First-principles data

Calculations on MgHgS2 (P-4m2) (-3% uniaxial strain along [100], other dimensions held) with DFT (r2SCAN) yield a lowest optical phonon at the zone centre (negative if imaginary) of 44.70 cm⁻¹.
With DFT (r2SCAN), we obtain for the (111) facet of Ta2MoIr intermetallic (P4_2/mmc) a work function of 4.09 eV.
Calculations on Sc4PSe3 (Pm-3m) with DFT (PBEsol) yield a lowest optical phonon at the zone centre (negative if imaginary) of 71.39 cm⁻¹.
Calculations on scandium-site zirconium in KScO2 (potassium scandium oxide) (R-3m) (at the chemical potential limit most favorable to the defect) with r²SCAN with HSE06 band edges (remark: further charges may be stable) yield a formation energy with Fermi level at valence band top (charge +1) of -3.88 eV and a formation energy with Fermi level at valence band top (charge 0) of 0.81 eV.